First-principles data

Task: estimate the DFT-PBEsol result for Ta2Pt3 [I4/mmm].
Answer: cell volume (Z = 2) 157.3 Å³

Q: What does DFT-r2SCAN give for rock-salt GaTe?
A: The unit cell volume (8 atoms) is 201.1 Å³ and the volume per atom is 25.14 Å³.

Task: estimate the DFT-r2SCAN result for PbCsI2Br perovskite [P4/mmm].
Answer: cell volume V 240.2 Å³, number of formula units Z 1 and volume per atom 48.04 Å³

Q: What does optB88-vdW give for Ga4PN3 [P-43m]?
A: The unit cell volume (Z = 1) is 112.5 Å³ and the volume per atom is 14.06 Å³.

Q: What does DFT-PBE give for omega-Nb [P6/mmm]?
A: The unit cell volume is 55.31 Å³ and the number of atoms in the cell is 3.

Task: estimate the DFT-r2SCAN result for TiAlCa2Si2O9F [P-1].
Answer: unit cell volume 356.5 Å³ and number of atoms in the cell 32

Task: estimate the PET-OMat-S (machine-learned potential) result for Sr2YScPt4Zn2 [C222].
Answer: volume of the unit cell (Z = 2) 450.0 Å³

Q: What does SevenNet-l3i5 (machine-learned potential) give for PtAu3 [C2/m]?
A: The cell volume is 139.0 Å³, the number of formula units Z is 2 and the volume per atom is 17.37 Å³.

Q: What does DFT-r2SCAN give for W7V2Nb [P2/m]?
A: The conventional cell volume (Z = 1) is 155.6 Å³ and the volume per atom is 15.56 Å³.

Q: What does DFT-r2SCAN give for Hf4BN2 [C2/m]?
A: The conventional cell volume (14 atoms) is 196.8 Å³.

Q: What does DFT-r2SCAN give for tetragonal WSi2 [I4/mmm]?
A: The unit-cell volume (Z = 2) is 80.57 Å³.

Task: estimate the DFT-r2SCAN result for Nb2CaO4 [Pbcm].
Answer: unit-cell volume (28 atoms) 351.7 Å³

Task: estimate the HSEsol result for In2SrO4 [Pnma].
Answer: conventional cell volume 360.4 Å³, number of atoms in the cell 28 and volume per atom 12.87 Å³

Task: estimate the r²SCAN+rVV10 result for Pt2Si [I4/mmm].
Answer: unit-cell volume (Z = 2) 92.28 Å³ and volume per atom 15.38 Å³

Q: What does r²SCAN+U give for FeSr2F6 [P2_1/c]?
A: The conventional cell volume (18 atoms) is 270.4 Å³ and the volume per atom is 15.02 Å³.

Q: What does DFT-PBEsol give for Zn2CaS2Te [P3m1]?
A: The cell volume V (Z = 1) is 153.5 Å³.

Task: estimate the DFT (LDA) result for ordered In0.5Ga0.25Al0.25As [Amm2].
Answer: conventional cell volume (16 atoms) 396.9 Å³

Q: What does rMS-RPBEl give for AgHf [P4/nmm]?
A: The volume of the conventional unit cell (4 atoms) is 76.82 Å³ and the volume per atom is 19.21 Å³.

Q: What does revTPSS give for HfSnO4 [Cmmm]?
A: The cell volume is 149.5 Å³ and the number of atoms in the cell is 12.

Q: What does MACE-MPA-0 (machine-learned potential) give for AlN?
A: The volume of the unit cell is 42.71 Å³ and the number of atoms in the cell is 4.

Task: estimate the DFT-PBEsol result for Cr2ScSi2 [I4/mmm] (remark: not the ground state).
Answer: unit cell volume 142.5 Å³, number of formula units Z 2 and volume per atom 14.25 Å³

Q: What does rVV10 give for BIBO (BiB3O6)?
A: The volume of the conventional unit cell (Z = 2) is 227.2 Å³.

Task: estimate the DFT-PBEsol result for Nb3Ta2ZrN6 [Pm].
Answer: unit cell volume (Z = 1) 127.6 Å³ and volume per atom 10.63 Å³

Q: What does DFT-r2SCAN give for PdTa11Si24 [C2]?
A: The cell volume V (72 atoms) is 1035 Å³ and the volume per atom is 14.37 Å³.

Q: What does HSE12s give for In3Ti [I4/mmm]?
A: The unit cell volume (8 atoms) is 167.5 Å³ and the volume per atom is 20.94 Å³.

Task: estimate the DFT-PBEsol result for K2Na2MgZn3P4 [Fmm2].
Answer: cell volume 1014 Å³, number of atoms in the cell 48 and volume per atom 21.13 Å³

Task: estimate the r²SCAN+SOC result for Ga4BP4Sb [R3m].
Answer: unit cell volume (hexagonal axes, 30 atoms) 602.6 Å³ and volume per atom 20.09 Å³

Q: What does MACE-MPA-0 (a learned potential that was trained on PBE), at its own relaxed structure and not DFT's give for H3PO4 [P21/c]?
A: The volume of the conventional unit cell is 363.2 Å³, the number of atoms in the cell is 32 and the volume per atom is 11.35 Å³.

Task: estimate the MACE-MPA-0 (machine-learned potential) result for Ru3LaSi2 [P6/mmm].
Answer: unit-cell volume 101.8 Å³ and number of formula units Z 1

Q: What does DFT-PBE give for TaSrSbO6 [P312]?
A: The conventional cell volume (Z = 1) is 135.0 Å³.

Q: What does SOGGA11 give for InLaFr2I6 [Fm-3m]?
A: The cell volume V is 2733 Å³ and the number of formula units Z is 4.

Task: estimate the DFT-PBEsol result for Mg3ZnGe2O8 [R-3m].
Answer: cell volume (hexagonal axes) 426.5 Å³ and number of atoms in the cell 42